DFT results

## WRbCsF<sub>6</sub> (P-31c, #163)
r²SCAN+U results
nearest neighbours (W–F): 1.98 Å
nearest neighbours (Rb–F): 2.81 Å
nearest neighbours (Cs–F): 3.01 Å

## Ca<sub>4</sub>Li<sub>2</sub>SiTe<sub>3</sub> (Pmmn, #59)
hybrid DFT (HSE06) results
calculated band gap: 1.34 eV

## Sn<sub>2</sub>AlPd<sub>4</sub>Sr (R-3m, #166), 119Sn Mössbauer effect
DFT (r2SCAN) results
isomer shift against CaSnO3 or SnO2 (Sn): 1.68 mm/s
quadrupole splitting (Sn): -0.58 mm/s
field gradient Vzz (Sn): 6.96 ×10²¹ V/m²
field gradient's asymmetry (Sn): 0.00

## IrPt2Au (R-3m)
DFT (r2SCAN) results
electrons per atom (filled shells, Ir 5d): 7.8
band centre from the Fermi level (filled shells, Ir 5d): -3.51 eV
electrons per atom (filled shells, Pt 5d): 8.9
band centre from the Fermi level (filled shells, Pt 5d): -3.50 eV
electrons per atom (filled shells, Au 5d): 9.7
band centre from the Fermi level (filled shells, Au 5d): -4.39 eV

## TlS (Fm-3m, #225), (331) surface plane
DFT (r2SCAN) results
surface energy: 0.17 J/m2

## a-Ta<sub>2</sub>O<sub>5</sub>–SiO<sub>2</sub> (57.5 mol% Ta<sub>2</sub>O<sub>5</sub>, 42.5 mol% SiO<sub>2</sub>)
r²SCAN+rVV10 results
remark: a learned potential made the glass
electronic dielectric constant: 3.53
static dielectric constant: 12.7

## ZrSnF6 (Fm-3m), electrons
HSE06 + SOC results
highest power factor over relaxation time (300 K): 16 ×10¹⁰ W/(m K² s)
highest power factor over relaxation time (600 K): 32 ×10¹⁰ W/(m K² s)
highest power factor over relaxation time (900 K): 37 ×10¹⁰ W/(m K² s)

## TlLiS (P4/nmm, #129), Cl<sub>S</sub> center
r²SCAN+rVV10 with HSE06 band edges results
transition level above valence band (+1/0): 1.51 eV
transition level below conduction band (+1/0): 0.00 eV

## B<sub>8</sub>O (Cm, #8)
DFT (r2SCAN) results
elastic constant (C44): 170 GPa
elastic constant (C55): 195 GPa
elastic constant (C66): 210 GPa
elastic constant (C15): 24.7 GPa
elastic constant (C25): -38.9 GPa
elastic constant (C35): -3.1 GPa

## Na2MgCl2Br2 (Cmmm)
hybrid DFT (HSE06) results
calculated band gap: 5.81 eV

## SrLiP (P-6m2, #187), (11-20) plane strained biaxially by +2.4%
AM05 results
energy relative to the unstrained cell: 7.930 meV/atom
mean in-plane stress, positive in tension: 2.222 GPa

## PbHgEu (P6<sub>3</sub>mc, #186)
DFT (r2SCAN) results
shear modulus: 23.7 GPa
Young's modulus: 60.1 GPa
Poisson ratio: 0.27
density: 10.6 g/cm³
hydrostatic bulk modulus: 41.3 GPa
universal anisotropy index: 0.44

## KEuN<sub>4</sub>H<sub>8</sub> (C2/c, #15)
DFT (r2SCAN) results
hole mass (at 9° from a): 4.6 m_e
hole mass (along b): 24 m_e
hole mass (at 9° from the normal to the ab plane): 28 m_e

## In<sub>3</sub>Ga<sub>5</sub>As<sub>8</sub> (P3m1, #156)
DFT (PBEsol) results
energy of formation: -0.23 eV/atom

## Sr2Ta2O7 (Cmcm), O vacancy, site 8f at 0 0.21 0.01
r²SCAN with HSE06 band edges results
remark: further charges may be stable; The perfect crystal gains by a distortion that a defect or a carrier set off in another calculation, so it is probably unstable at 0 K, and these numbers are for the undistorted form
zero phonon line (hole capture at charge +1): 3.82 eV
relaxation energy (hole capture at charge +1): 1.36 eV
mean phonon energy (hole capture at charge +1): 61 meV
lower bound on the Huang Rhys factor (hole capture at charge +1): 22.3
classical barrier to nonradiative capture (hole capture at charge +1): 1.11 eV
emission peak if radiative (hole capture at charge +1): 2.46 eV

## HgMoO4 (C2/c), -2.4% biaxial strain in the (100) plane
DFT (r2SCAN) results
energy relative to the unstrained cell: 4.673 meV/atom
mean in-plane stress, positive in tension: -2.373 GPa